First-principles data

[r²SCAN] amorphous Y2O3, La on Y's site, mean over sites (remark: the same calculation in HSE06 failed its lab check; a learned potential made the glass): transition level above valence band (+1/0) = 0.15 eV, transition level above valence band (0/-1) = 3.92 eV
[r2SCAN+rVV10] Al1 B1 F4 S1 [No. 14]: calculated least direct gap = 4.62 eV
[r²SCAN] IrZn₈Ga₂ intermetallic [No. 12]: colour CIELAB (L*) = 82, colour CIELAB (a*) = 1, colour CIELAB (b*) = -2, colour CIELAB (C*) = 3
[r2SCAN+rVV10] HgCd4S5 [R3m]: electron effective mass = 0.13 m_e
[r2SCAN+rVV10] C18H12AuS12 [P-1]: states at Fermi level with spin-orbit coupling = 0.15 per eV per atom
[LDA] Au1 Cu1 Ge1 S4 Zn1 [No. 82]: volume = 19.1 Å³/atom
[HSE] Al1 As1 Ga6 Sb6 [No. 44], under uniaxial strain of -0.5% in the [100] direction: calculated smallest direct gap = 0.884 eV, energy relative to the unstrained cell = 0.207 meV/atom, uniaxial stress, positive in tension = -0.476 GPa
[r2SCAN+U] Cs2MnF5 [P4/mmm]: distance to the next valence band of its spin = 1.38 eV
[r²SCAN] Sc2AuZn [P4/mmm]: reflectance (450 nm) = 37 %, reflectance (550 nm) = 44 %, reflectance (633 nm) = 45 %, reflectance (650 nm) = 46 %
[r²SCAN] amorphous Fe₀.₆₃B₀.₁₆Co₀.₁₁Si₀.₁ alloy (remark: a learned potential made the glass): density = 7.148 g/cm³, mean coordination = 12.14, mean bond length = 2.476 Å, formation energy = -0.033 eV/atom
[GGA-PBEsol] V₄MnAl intermetallic [No. 123]: lowest optical phonon at the zone centre (negative if imaginary) = 108.9 cm⁻¹
[r2SCAN+D3(BJ)-ATM] NbTi3Ge2 [I4mm]: volume = 16.1 Å³/atom
[r²SCAN] Ba11Fe6O8(AsO4)8 [C2]: largest atomic moment = 3.48 μB, magnetisation = 0.00 T, lead of parallel spins over the best other order = -367 meV per magnetic atom
[r2SCAN with spin–orbit coupling] AgTiO(PO4) [Pna21]: valence spin splitting = 26 meV, valence spin splitting coefficient α = 0.20 eV Å, conduction spin splitting = 0.00 meV
[r2SCAN+rVV10] calcium silver sulfide CaAg₂S₂ [No. 92]: formation energy = -1.02 eV/atom
[r2SCAN+rVV10] sodium lead magnesium chloride NaPbMgCl₆ [No. 163]: calculated least direct gap = 1.22 eV, calculated band gap with spin-orbit coupling = 0.22 eV